According to PET-OMAD-S (machine-learned potential), In4GaSc3N8 [P3m1, No. 156] has a unit cell volume of 231.4 Å³, a number of atoms in the cell of 16 and a volume per atom of 14.46 Å³.
At the r²SCAN+rVV10 level, Y2Zn2Se5 [P-4m2, No. 115] shows a unit cell volume (18 atoms) of 431.5 Å³.
At the mBEEF level, KLi2SbS4 [I-42m] shows a volume of the conventional unit cell (Z = 2) of 392.4 Å³.
At the PBEsol level, HgSb2Te2Cl2 [C2/m, No. 12] shows a conventional cell volume of 406.8 Å³, a number of formula units Z of 2 and a volume per atom of 29.06 Å³.
According to r2SCAN, Ca6SiGeO2 [Imm2, No. 44] has a unit cell volume of 415.9 Å³, a number of atoms in the cell of 20 and a volume per atom of 20.80 Å³.
According to optB86b-vdW, Li3MgCd2Sb3 [Imm2, No. 44] has a unit cell volume of 442.3 Å³, a number of atoms in the cell of 18 and a volume per atom of 24.57 Å³.
At the PW91 level, WSi [Pm-3m] shows a cell volume V (2 atoms) of 28.82 Å³ and a volume per atom of 14.41 Å³.
At the HISS level, Sc2ZrTiIn2 [P-3m1, No. 164] shows a unit cell volume of 130.9 Å³, a number of formula units Z of 1 and a volume per atom of 21.81 Å³.